hexagonal Mo3S3Tl (P63/m) was studied in hybrid DFT (HSE06), where its magnetic moment equals 0.00 μB per formula unit.